Computed values

[r2SCAN] Zr₂SbP (P6₃/mmc): conventional cell volume = 170.4 Å³, number of formula units Z = 2
[r2SCAN+rVV10] LiNbN2 (Fdd2): conventional cell volume (32 atoms) = 322.2 Å³
[r2SCAN] K₃H₂F (Immm): conventional cell volume (Z = 2) = 252.0 Å³, volume per atom = 21.00 Å³
[PET-OMat-S (machine-learned potential)] Sn₅Ge₄Si₃ (P3m1): conventional cell volume (Z = 1) = 335.0 Å³
[PBE] GeSi₃ (C2): conventional cell volume = 306.7 Å³, number of atoms in the cell = 16, volume per atom = 19.17 Å³
[LDA] Al₂B₂P₃As (P3m1): conventional cell volume = 127.3 Å³, number of formula units Z = 1
[r2SCAN+rVV10] Mg3V2O8 (Cmce): conventional cell volume = 566.3 Å³, number of formula units Z = 4
[r2SCAN+SOC] V₈W (I4/mmm): conventional cell volume (Z = 2) = 243.8 Å³
[HSE06] Zn₄SSe₂Te (R3m): conventional cell volume (hexagonal axes) = 465.9 Å³, number of atoms in the cell = 24
[PBEsol] Ac₆N₅F (C2/m): conventional cell volume = 487.0 Å³, number of atoms in the cell = 24, volume per atom = 20.29 Å³
[MS2] LiRhSe₂ (P3̄m1): conventional cell volume (Z = 1) = 71.76 Å³
[LAK] rocksalt cadmium telluride: conventional cell volume = 241.3 Å³, number of formula units Z = 4, volume per atom = 30.16 Å³